According to HSE06, trigonal CsAu3S2 (#164) has a calculated smallest direct band-gap energy Eg,dir of 3.05 eV.
At the r2SCAN level, orthorhombic MgIrF7 (#74) shows a calculated smallest direct band-gap energy Eg,dir of 0.85 eV.
According to r2SCAN, rhombohedral MgCrNb2O6 (#146) has a largest local moment of 2.39 μ_B and a saturation magnetisation μ_0M_s of 0.00 T.
According to PBEsol, NiBi2 (C2/m) has a magnetic moment per atom of 0.0 μB/atom.
According to PBEsol+DMFT at 600 K with J = 0.6 eV and a fixed double counting, YCrFeSi2 (I-4m2) (j: 0.6, double counting: fixed, kelvin: 600) has a magnetic-ion share of the DMFT DOS at the gap edge where that share is smaller (0 if gapless or if a wide band sets the gap) of 0.0 %.
According to r2SCAN, tetragonal BaIr2Si2 (#139) (wavelength: 633, thickness: 10) has a lowest plasma energy ħω_p over all polarisations of 2.89 eV, a ratio of the second-largest to the largest principal plasma energy of 0.69, a reflectivity at 633 nm of 50 %, a localised surface plasmon Q factor (−ε1/ε2) for 633 nm light of 0.00, a lightness L* of 71 and a colour coordinate a* of 6.
At the PBEsol level, monoclinic GeSiN2O (#8) (+1% equibiaxial strain in (001)) (remark: doubtful) shows a hole conductivity effective mass (directional harmonic mean) of 2.362 m_0.
At the r2SCAN+rVV10 level, hexagonal RaAuBi (#194) shows a D_calc of 10.24 g/cm^3, an energy above the convex hull of competing phases of -94 meV/atom, an atomization energy per atom of 3.52 eV/atom and a DOS at EF of 0.04 per eV per atom.
At the PBE level, monoclinic Pr2Hf4O11 (#5) shows a D_calc of 8.80 g/cm^3 and an energy above the convex hull of competing phases of 96 meV/atom.
According to r2SCAN, hexagonal Lu5Ge3C (#193) has a D_calc of 9.95 g/cm^3, an energy above the convex hull of competing phases of -10 meV/atom, an atomization energy per atom of 5.38 eV/atom and a DOS at EF of 0.62 per eV per atom.
At the r2SCAN level, trigonal Na2Pd2Sn (#164) shows an energy above the convex hull of competing phases of 30 meV/atom and a DOS at EF of 0.30 per eV per atom.
At the r2SCAN, from the optical spectrum level, orthorhombic Lu2BN2 (#63) shows a conduction-electron plasma energy of 3.29 eV.